Simulation summary

Compound & Space group & Theory & Bulk modulus B0 [GPa] \\
\hline
La2AuGe3 & C2/m & r2SCAN & 81 \\
InGa2AlSb2As2 & Amm2 & PET-MAD-S 1.6 (machine-learned potential) & 54 \\
Ir2Pb3S3 & R-3 & r2SCAN+rVV10 & 104 \\
NiFeO(PO4) & Pnma & r2SCAN+U & 153 \\
Sr3As4 & Fdd2 & r2SCAN & 41 \\
Y3AgGa3 & C2/m & r2SCAN & 76 \\
Al16AgNi31Hf16 & I-43m & r2SCAN & 172 \\
La4Br5Cl & C2/m & r2SCAN+rVV10 & 32 \\
Fe4V5P4 & I4/m & r2SCAN & 193 \\
AlTm2Si2 & Immm & r2SCAN & 99 \\
CaCrP2O8 & C2/m & r2SCAN+U & 86 \\
Ag3Bi3ZrSe8 & R-3m & r2SCAN+rVV10 & 57 \\